[time-dependent r2SCAN] BaRh2Si9 (space group C2/c): main EELS peak energy (TDDFT) = 19.3 eV